cubic HoTl(110) on cubic TiNiSn(110) by r²SCAN+rVV10 -> shortest interatomic distance across the interface 2.57 angstrom, interface dipole Δ -0.45 eV
orthorhombic Cu2GeTe3(010) on cubic Ag3PO4(110) by r²SCAN+rVV10 -> shortest interatomic distance across the interface 2.03 angstrom, interface dipole Δ -0.73 eV
Fm-3m CaSe(100) on Pn-3m Cu2O(110) by r²SCAN+rVV10 -> shortest interatomic distance across the interface 2.26 angstrom, interface dipole Δ -0.47 eV
P63/mmc Zr2InN(10-10) on Pmc21 AlGaN2(010) [wurtzite (10-10)] by r²SCAN+rVV10 -> shortest interatomic distance across the interface 2.09 angstrom, interface dipole Δ -0.481 eV
cubic V3Sn(110) on tetragonal CuAlSe2(101) by r²SCAN+rVV10 -> shortest interatomic distance across the interface 2.40 angstrom, interface dipole Δ -0.71 eV
Pm-3m HoHg(111) on Fm-3m Li2O(111) by r²SCAN+rVV10 -> shortest interatomic distance across the interface 2.18 angstrom, interface dipole Δ 2.42 eV
R-3m PtCoO2(01-12) on F-43m InSb(110) by r²SCAN+rVV10 -> shortest interatomic distance across the interface 2.10 angstrom, interface dipole Δ 0.732 eV
cubic TmAu(111) on cubic CuI(111)A, fit 2 by r²SCAN+rVV10 -> shortest interatomic distance across the interface 2.43 angstrom, interface dipole Δ -1.35 eV
C49 ZrSi2(001) on tetragonal CdZnTe2(100) [zincblende (110)] by r²SCAN+rVV10 -> shortest interatomic distance across the interface 2.53 angstrom, interface dipole Δ 0.14 eV